{"compound": "Hg2H3S2", "space_group": "P1", "method": "r2SCAN+rVV10", "formation energy [eV/atom]": -0.04}
{"compound": "HfAlLi3O5", "space_group": "Cm", "method": "DFT (r2SCAN)", "formation energy [eV/atom]": -2.95}
{"compound": "Ti4PbZnN2", "space_group": "P-6m2", "method": "rVV10", "formation energy [eV/atom]": -0.94}
{"compound": "Zn2Ba3Sb4", "space_group": "C2/m", "method": "DFT (PBEsol)", "formation energy [eV/atom]": -0.77}
{"compound": "C10H10Br4MnN2", "space_group": "C2/c", "method": "r2SCAN+rVV10", "formation energy [eV/atom]": -0.25}
{"compound": "Au2Sb", "space_group": "Cmcm", "method": "DFT (r2SCAN)", "formation energy [eV/atom]": 0.02}
{"compound": "Pd6Mg2H", "space_group": "Fm-3m", "method": "DFT (r2SCAN)", "formation energy [eV/atom]": -0.46}
{"compound": "Fe2CdKBr8", "space_group": "C2/m", "method": "r2SCAN+U+rVV10", "formation energy [eV/atom]": -0.94}
{"compound": "AuPt5", "space_group": "Cmmm", "method": "LAK", "remark": "doubtful: it includes the strain energy of another functional's geometry", "formation energy [eV/atom]": 0.07}
{"compound": "WB2S4", "space_group": "P-6m2", "method": "r2SCAN+rVV10", "formation energy [eV/atom]": -0.64}
{"compound": "Co2NiTe4", "space_group": "Fd-3m", "method": "DFT (r2SCAN)", "formation energy [eV/atom]": -0.18}
{"compound": "Sr2OTe", "space_group": "P4/nmm", "method": "DFT (LDA)", "remark": "doubtful: it includes the strain energy of another functional's geometry", "formation energy [eV/atom]": -2.40}
{"compound": "GaIn2F8", "space_group": "C2/m", "method": "DFT (r2SCAN)", "formation energy [eV/atom]": -2.67}
{"compound": "AlZnMg2", "space_group": "P63/mmc", "method": "MS-PBEl", "formation energy [eV/atom]": 0.03}
{"compound": "GaInNSb", "space_group": "Pm", "method": "DFT (PBEsol)", "formation energy [eV/atom]": 0.04}
{"compound": "Al3O5H", "space_group": "C2/c", "method": "DFT (r2SCAN)", "formation energy [eV/atom]": -2.91}